Ca3In in #63 / r²SCAN / cell volume V (16 atoms) 580.5 Å³ / volume per atom 36.28 Å³